{"formula": "MgZr2Rh3", "sg": "P4/mmm", "xc": "DFT (r2SCAN)", "remark": "metallic, and in good metals electrons carry most of the heat", "carrier thermal conductivity LσT at room temperature calculated with PBEsol [W m-1 K-1]": 25, "Pugh's ductility index (B/G)": 4.07, "longitudinal wave velocity [km s⁻¹]": 4.79, "shear sound velocity [km s⁻¹]": 2.06, "Debye velocity [km s⁻¹]": 2.33, "Debye temperature TD [K]": 270, "amorphous limit of the lattice thermal conductivity [W m-1 K-1]": 0.75}
{"formula": "MoTaW₄", "sg": "P3̄m1, trigonal", "xc": "DFT (r2SCAN)", "remark": "metallic, and in good metals electrons carry most of the heat", "electronic part of the thermal conductivity at room temperature derived from the electrical resistivity via the W–F law [W m-1 K-1]": 160, "Pugh's ductility index (B/G)": 2.11, "longitudinal wave velocity [km s⁻¹]": 5.25, "shear sound velocity [km s⁻¹]": 2.83, "Debye velocity [km s⁻¹]": 3.16, "Debye temperature TD [K]": 373, "amorphous limit of the lattice thermal conductivity [W m-1 K-1]": 0.95}